monoclinic As2Te3 / HSE06+D3(BJ) / volume of the conventional unit cell (20 atoms): 529.5 Å³
trigonal AlAu2Cu9 in P-3m1, #164 / r²SCAN+D4 / volume of the conventional unit cell: 151.4 Å³ / number of formula units Z: 1
CuGe4Se3Te2 in I4mm / PET-OMat-S (machine-learned potential) / volume of the conventional unit cell: 476.0 Å³ / number of formula units Z: 2 / volume per atom: 23.80 Å³
monoclinic Zn2Cd4Te5Se in Cm, #8 / Stillinger-Weber (force field) / volume of the conventional unit cell (Z = 2): 742.3 Å³ / volume per atom: 30.93 Å³
monoclinic Y3SnSe2 in C2/c, #15 / r2SCAN / volume of the conventional unit cell (Z = 4): 628.8 Å³
tetragonal SnGe4C in I-4m2, #119 / r2SCAN / volume of the conventional unit cell: 247.3 Å³ / number of formula units Z: 2
rhombohedral NaAl(SO4)2 in R-3, #148 / r2SCAN / volume of the conventional unit cell (hexagonal axes, Z = 3): 418.0 Å³ / volume per atom: 11.61 Å³
orthorhombic TaNb2Ge6 in C222, #21 / PBEsol / volume of the conventional unit cell: 285.3 Å³ / number of formula units Z: 2
B4P2AsSb in Pmm2 / PET-OMAD-S (machine-learned potential) / volume of the conventional unit cell: 107.5 Å³ / number of formula units Z: 1 / volume per atom: 13.44 Å³
osbornite (TiN) / r2SCAN / volume of the conventional unit cell: 76.19 Å³ / number of formula units Z: 4
monoclinic Ge2Bi2Te5 in Cm, #8 / r2SCAN / volume of the conventional unit cell (Z = 2): 601.6 Å³
triclinic Li2Mg5Ni3O10 in P-1, #2 / r2SCAN / volume of the conventional unit cell (20 atoms): 177.6 Å³
tetragonal Ag2ScBO4 in I-4, #82 / PBEsol / volume of the conventional unit cell: 190.0 Å³ / number of formula units Z: 2 / volume per atom: 11.87 Å³
monoclinic Ba4Mo2O7 in C2/m, #12 / r²SCAN+U / volume of the conventional unit cell: 445.6 Å³ / number of formula units Z: 2
antifluorite Mg2Sn in Fm-3m / PBE / volume of the conventional unit cell (12 atoms): 318.0 Å³ / volume per atom: 26.50 Å³
monoclinic YFeO2(AsO4) in P21/m, #11 / r²SCAN+U+rVV10 / volume of the conventional unit cell: 211.9 Å³ / number of formula units Z: 2 / volume per atom: 11.77 Å³